First-principles data

* C26H27NO4 in P1: r2SCAN+rVV10 convex hull distance ΔE<sub>hull</sub> 193 meV per atom, cohesive energy E<sub>c</sub> 4.97 eV/atom, theoretical density 1.32 g/cm^3
* Fe<sub>5</sub>Ni<sub>6</sub>Si in C2/m: r²SCAN average DOS within approximately ±0.4 eV of the Fermi level 0.592 states/eV per atom, near-E<sub>F</sub> spin polarization -48.45 %, maximum local spin moment 2.997 μB
* LaRuFeSi<sub>2</sub> in I-4m2: GGA-PBEsol elastic tensor component C<sub>33</sub> 169.6 GPa, elastic tensor component C<sub>44</sub> 79.02 GPa, Poisson's ratio (Hill) 0.262, longitudinal wave velocity of the polycrystalline aggregate 5.725 km s⁻¹, transverse wave speed c<sub>T</sub> in a polycrystalline solid 3.253 km s⁻¹, Debye temperature from elastic constants 422.1 K
* Mg<sub>3</sub>Al in Pm-3m: r²SCAN R(450 nm) 86 %, R(550 nm) 85 %, R(633 nm) 82 %, R(650 nm) 82 %
* Sr<sub>5</sub>Mg<sub>18</sub>Si<sub>13</sub> in P-62m: r²SCAN ρλ product along the least favorable axis 827 ×10⁻¹⁶ Ω m²
* Cs<sub>2</sub>LiTlCl<sub>6</sub> in Fm-3m, +1.5% biaxial strain parallel to (001), zero out-of-plane strain: HSE calculated E<sub>g</sub> (direct) 2.812 eV
* Na3AlF6 in P21/c: r2SCAN0 ion-clamped dielectric constant 1.78
* Sc4Pd2In5 in P2/m: r²SCAN Sc 3d PDOS at E<sub>F</sub> (states/eV/Sc atom) 0.89, Pd 4d PDOS at E<sub>F</sub> (states/eV/Pd atom) 0.11, In 5s PDOS at E<sub>F</sub> (states/eV/In atom) 0.044, In 5p PDOS at E<sub>F</sub> (states/eV/In atom) 0.34